Calculated properties

crystal & symmetry & method & B$_{0}$ [GPa] & measured \\
\hline
SrSnS2 & P21/c & r²SCAN+rVV10 & 38 & - \\
Mg2 O7 Sb2 & C2/m & GGA-PBEsol & 90 & - \\
Ag2 La1 & Imma & r2SCAN meta-GGA & 62 & - \\
Y2MgSnC & P4/mmm & r2SCAN meta-GGA & 84 & - \\
Ta2CAs & R3m & r2SCAN meta-GGA & 234 & - \\
Ga1 Hf3 N1 & Cmcm & r2SCAN meta-GGA & 170 & - \\
Ag2 Nb1 Pd5 & I4/mmm & r2SCAN meta-GGA & 163 & - \\
Ca1 Co1 O5 Ru1 & P-1 & r2SCAN meta-GGA & 129 & - \\
copper(II) nitrate & Pmc2$_{1}$ & r²SCAN+U+rVV10 & 31 & - \\
Al1 Ni6 S2 & I4mm & PET-OMat-S (machine-learned potential) & 142 & - \\
Ge3 Si2 Y2 & C2/m & GGA-PBEsol & 82 & - \\
V4ZnAlC2 & P-6m2 & PET-OMat-S (machine-learned potential) & 155 & - \\
praseodymium oxyiodide & P4/nmm & r²SCAN+rVV10 & 34 & - \\
Bi4 Pt3 & C2/m & r²SCAN+rVV10 & 90 & - \\
Ru2 Ta1 Ti1 & Fm-3m & GGA-PBEsol & 255 & - \\
Br3 Hg3 N1 & Pm & AM05 & 27 & - \\
Co1 Sb1 Se1 & P2$_{1}$3 & r2SCAN meta-GGA & 110 & - \\
Ge1 In1 Mg2 Rh4 & P4/mmm & r2SCAN meta-GGA & 168 & - \\
Ag3 Ba2 Ca1 Sn4 & P-4m2 & r2SCAN meta-GGA & 46 & - \\
Al1 Pd1 Sm1 & Pnma & r2SCAN meta-GGA & 98 & - \\
Se5 Te1 W3 & P-62m & r²SCAN+rVV10 & 48 & - \\
Dy1 In1 Pd1 & P-62m & r2SCAN meta-GGA & 97 & - \\
Ag2 In1 Mg1 & Fm-3m & r2SCAN meta-GGA & 80 & - \\
Co1 Pt8 & I4/mmm & r2SCAN meta-GGA & 260 & - \\
NiAs-type magnesium telluride & - & r²SCAN+rVV10 & 52 & - \\
Al2 Co1 Hf2 Ir2 Mn1 & P-4m2 & r2SCAN meta-GGA & 175 & - \\
monazite-type LaAsO4 & P21/c & r2SCAN meta-GGA & 106 & - \\
C1 Ca1 F1 O3 Rb1 & P-6m2 & SevenNet-0+D3(BJ) (machine-learned potential) & 53 & - \\
europium & Im-3m & rVV10 & 19 & Eu (bcc, Im-3m): bulk modulus 8.3 GPa (300 K) \\
Ta3WMo8 & Immm & r2SCAN meta-GGA & 262 & - \\
Hf6 In2 Ru1 & P-62m & r2SCAN meta-GGA & 117 & - \\
Ag2 Cr1 O5 & C2/c & r2SCAN meta-GGA & 62 & - \\